DFT results

* AsGa3N2 in Cmc2_1: PET-MAD-S 1.6 (machine-learned potential) frequency of the lowest Γ-point optical mode (negative values denote imaginary frequencies) 94.74 cm⁻¹
* Rb2PtC2 (10-10)/BeO (10-10) heterostructure: r²SCAN+rVV10 with HSE06 band edges valence band offset (film relative to the substrate) 6.01 eV, conduction band offset (film relative to the substrate) -2.10 eV
* C14H16N2S6 in P-1, at 4 GPa: DFT-LDA calculated electronic band gap 0.89 eV
* Ag6CaSc5 in Immm: r²SCAN CIE L* 69, CIELAB red-green coordinate a* 6, colour coordinate b* 3, C* 7
* La3Ni7Zn2 in R-3m: r²SCAN Im ε_inter at ħω = 3 eV 16, Im ε_inter at ħω = 5 eV 6.5
* PbZnTe2 in R3m, sheet, 2 layers: rVV10 cleaving energy 0.34 J m⁻²
* orthorhombic Np: r²SCAN Im ε_inter at ħω = 3 eV 30, Im ε_inter at ħω = 5 eV 16
* Eu2N8Si5 in Pmn2_1: r²SCAN energy above the convex hull 0.0 meV/atom, cohesive energy E_c 5.78 eV per atom, D_calc 5.11 g/cc
* monoclinic HfO2 in P21/c, S on O's site next to Y on Hf's site: HSE (remark: S_O–Y_Hf(+7) may not be converged; a level of S_O–Y_Hf may be missing; shallow levels aren't counted) highest stable charge state 7 e
* Ni3Si0.5Fe0.5 in Pm-3m, random alloy: r²SCAN ⟨d_NN(Ni–Si)⟩ 2.46 angstrom, ⟨d_NN(Ni–Fe)⟩ 2.48 angstrom
* AlNiZn2 in P6_3/mmc: optB86b-vdW volume 13.8 Å3/atom
* C2H10CeCl3O3 in P-1: r²SCAN+rVV10 electron DOS effective mass 21 m_0, electron effective density of states (Nc) at 300 K 2.4e+21 cm⁻³, separation between the lowest conduction band and the next one of the same spin 0.00 eV, energy offset to the CBM of the other spin channel 0.85 eV, m_h* (DOS) 19 m_0, hole effective density of states (Nv) at 300 K 2e+21 cm⁻³